First-principles data

- K3TlSnS4 (space group P-43n): r²SCAN+rVV10 G 6 GPa, Young's modulus 16 GPa
- AlCoGe (space group P4/nmm), +2% biaxial strain in the (110) plane: DFT-r2SCAN mean atomic volume 14.4 A^3/atom
- B4CTi3 (space group P63/mmc), spin-orbit: if heavy: DFT-r2SCAN r2SCAN electron-phonon resistivity at 300 K in the lowest-resistivity direction, including any SOC correction 7.94 μΩ·cm, maximum-to-minimum directional resistivity ratio from r2SCAN with any spin-orbit coupling correction 1.03, phonon contribution to the resistivity at 77 K from Ziman's formula with the r2SCAN functional and any spin-orbit coupling (SOC) correction 0.22 μΩ·cm, relative increase in electron-phonon resistivity with temperature at 300 K in r²SCAN (spin-orbit correction included, if any) 0.549 % per K, Drude relaxation time at 300 K (r2SCAN, with any spin-orbit correction) 49.7 fs, r²SCAN intraband plasma frequency with spin-orbit coupling correction, if any 3.49 eV
- C4H12I6O4Ta2 (space group P-1): HSE06+D3 calculated band gap 2.39 eV
- Hf3InN (space group Cmcm): DFT-r2SCAN mean atomic volume 17.7 A^3/atom
- CN4NbV4 (space group R3m): DFT-r2SCAN DOS near E_F (about ±0.2 eV) 0.638 states/eV per atom
- inverse spinel CuGa2O4 (space group Imma): DFT-r2SCAN RMS atomic displacement (O, a axis, 298 K) 0.069 angstrom, root-mean-square displacement of oxygen atoms along b at 298 K 0.067 angstrom, O c-axis RMS displacement at 298 K 0.074 angstrom
- BiCa2 (space group I4/mmm), p-type carriers: HSE06 + SOC Seebeck coefficient at 300 K and a carrier concentration of 1e+18 cm⁻³ 606 μV K⁻¹, Seebeck coefficient at 300 K and a carrier concentration of 1e+19 cm⁻³ 409 μV K⁻¹, Seebeck coefficient at 300 K and a carrier concentration of 1e+20 cm⁻³ 222 μV K⁻¹, Seebeck coefficient at 300 K and a carrier concentration of 1e+21 cm⁻³ 87 μV K⁻¹